First-principles data

Li<sub>3</sub>Cu<sub>4</sub>Te<sub>4</sub> [P4mm] / r2SCAN meta-GGA / computed VBM–CBM gap: 0.00 eV
L12 Fe<sub>3</sub>Ga, [001]–[110] shear strain: +1.5% / DFT-LDA / computed VBM–CBM gap: 0.00 eV
Ba<sub>3</sub>Fe<sub>2</sub>ZrO<sub>8</sub> [P-3m1] / HSE06 hybrid DFT / computed VBM–CBM gap: 4.10 eV
Au<sub>5</sub>Ag<sub>4</sub>Sb [P3m1], at a pressure of 16 GPa / HSE06 hybrid DFT / computed VBM–CBM gap: 0.00 eV
EuTl<sub>3</sub> [P6<sub>3</sub>/mmc] / r2SCAN meta-GGA / computed VBM–CBM gap: 0.00 eV
hexagonal antiperovskite Ba<sub>3</sub>BiN / HSE06 hybrid DFT / computed VBM–CBM gap: 1.41 eV
CrVMoO7 [P-1] / HSE06 hybrid DFT / computed VBM–CBM gap: 3.89 eV
LiCuPaS<sub>3</sub> [P2<sub>1</sub>/m] / HSE06 hybrid DFT / computed VBM–CBM gap: 0.80 eV
BaPb<sub>2</sub>Ta<sub>2</sub>O<sub>8</sub> [R3m] / HSEsol / computed VBM–CBM gap: 4.82 eV
K2PdS2 [Immm] / HSE06 hybrid DFT / computed VBM–CBM gap: 2.24 eV
ZnAl<sub>10</sub>O<sub>16</sub> [R3m] / DD-r²SCANH with spin-orbit coupling / computed VBM–CBM gap: 8.44 eV
BaCu3V2O8(OH)2 [C2/m] / HSE06 hybrid DFT / computed VBM–CBM gap: 3.48 eV
SrMg2Te3 [P-3m1] / HSE06 hybrid DFT / computed VBM–CBM gap: 1.74 eV
Cs<sub>2</sub>Pd<sub>3</sub>(P<sub>2</sub>O<sub>7</sub>)<sub>2</sub> [Cmc2<sub>1</sub>] / HSE06 hybrid DFT / computed VBM–CBM gap: 3.59 eV
PdV<sub>3</sub>O<sub>9</sub> [C2/c] / HSE06 hybrid DFT / computed VBM–CBM gap: 1.62 eV
TaNbAu [P4/nmm] / PBEsol+DMFT / computed VBM–CBM gap: 0.00 eV
LaHf<sub>2</sub>F<sub>11</sub> [Ibam] / r2SCAN meta-GGA / computed VBM–CBM gap: 7.27 eV
2H-NbS<sub>2</sub> [P6<sub>3</sub>/mmc] / HSE06+D3(BJ) / computed VBM–CBM gap: 0.00 eV [experiment: band gap = 0 eV (2H, a metal, no gap)]
C30H30N2O16Y2 [P-1] / r²SCAN+rVV10 / computed VBM–CBM gap: 3.49 eV
VF3·2H2O [P21/c] / r²SCAN+U+rVV10 / computed VBM–CBM gap: 1.76 eV
pyrope garnet Mg<sub>3</sub>Al<sub>2</sub>Si<sub>3</sub>O<sub>12</sub> / HSE06 hybrid DFT / computed VBM–CBM gap: 7.06 eV [experiment: band gap = 8.7 eV (pyrope, 300 K, normal-incidence specular reflectance)]
paracelsian-type SrGa<sub>2</sub>Si<sub>2</sub>O<sub>8</sub> / HSE06 hybrid DFT / computed VBM–CBM gap: 5.97 eV
Rb<sub>2</sub>CeCuCl<sub>8</sub> [P-1] / HSE06 hybrid DFT / computed VBM–CBM gap: 2.53 eV
VC10N2H8F3 [I222] / HSE06 hybrid DFT / computed VBM–CBM gap: 2.82 eV
B<sub>3</sub>NP<sub>2</sub> [Imm2], +3.6% uniaxial deformation along [001], cell otherwise fixed / GW (G0W0 from HSE06) / computed VBM–CBM gap: 1.94 eV
LiTaO3 [P-1] / HSE06 hybrid DFT / computed VBM–CBM gap: 5.91 eV [experiment: LiTaO3 (R3c): band gap = 4.7 eV]
Nb<sub>3</sub>O<sub>8</sub> [Pmma] / HSE06 hybrid DFT / computed VBM–CBM gap: 0.00 eV
TiW4 [R-3m] / DFT-LDA / computed VBM–CBM gap: 0.00 eV
ordered Mg<sub>0.875</sub>Cd<sub>0.125</sub>O [P4/mmm] / HSE06 hybrid DFT / computed VBM–CBM gap: 3.36 eV
LaB<sub>2</sub>C<sub>2</sub> [P4/mbm] / r2SCAN meta-GGA / computed VBM–CBM gap: 0.00 eV
Na5CuO2(CO3) [Pmm2] / HSE06 hybrid DFT / computed VBM–CBM gap: 3.25 eV
CdHCl<sub>3</sub> [P2<sub>1</sub>/m] / HSE06 hybrid DFT / computed VBM–CBM gap: 5.05 eV